DFT results

LiZn2GaO4 (I-42m), (101) surface / r²SCAN / surface ionisation energy 5.81 eV
Ca2Ag5Zn (Cmcm) / r²SCAN / real relative permittivity (n² − k²) at 633 nm -17 / absorptive part ε2 of the complex permittivity for 633 nm light 10
CsTlGa2Cl8 (R-3) / r2SCAN+rVV10 / principal component of the electric field gradient at the gallium site -0.46 ×10²¹ V/m² / (Vxx − Vyy)/Vzz at the Ga site 0.00 / unsigned quadrupole coupling constant (QCC) of Ga 1.92 MHz / highest zero-field quadrupole resonance frequency of the Ga nuclei 0.960 MHz
Ge3Se2S (C2/m), holes / r2SCAN with spin–orbit coupling (remark: The undoped crystal's own electrons and holes change the coefficient by 10 μV/K or more up to 10¹⁸ per cm³ at 300 K, up to 10¹⁹ at 600 K and up to 10¹⁹ at 900 K, and the second set's often at heavier doping and lower temperature too. Those values hang on the overlap, and on giving electrons and holes the same relaxation time. r2SCAN can close a real gap. HSE06 gives these bands a gap of 0.15 eV) / thermoelectric power at 600 K and a carrier density of 1e+18 cm⁻³ 62 μV K⁻¹ / thermoelectric power at 600 K and a carrier density of 1e+19 cm⁻³ 118 μV K⁻¹ / thermoelectric power at 600 K and a carrier density of 1e+20 cm⁻³ 83 μV K⁻¹
Lu2RuAl (Fm-3m), (3 3 1)-oriented surface / r²SCAN / γ_surf 1.41 J m⁻²
silicon disulfide (P21/c), substitutional fluorine impurity at the sulfur site, Wyckoff position 4e at (0.25, 0.14, 0.49) / r2SCAN+rVV10 with HSE06 band edges / transition level ε(0/+) measured from the VBM 2.12 eV / transition level ε(0/+) measured down from the CBM 1.96 eV / transition level ε(−/0) measured from the VBM 2.55 eV / transition level ε(−/0) measured down from the CBM 1.53 eV
LaScRh (P4/nmm) / HSE / density of states within about 0.2 eV of the Fermi energy 1.000 states/eV per atom
potassium tetrabromoindate (Pnna) / r2SCAN+rVV10 / shear modulus G 6.1 GPa / Young modulus 15.9 GPa / transverse contraction ratio 0.31 / crystal density 3.80 g/cm3 / modulus of hydrostatic compression 13.7 GPa / universal elastic anisotropy (AU) 0.69